DFT results

AMSET (on r2SCAN's bands) gives PbHfS3 (Pnma) a mobility of electrons in the photodiode of 20.1 cm²/(V s) and a mobility of holes in the photodiode of 13.9 cm²/(V s).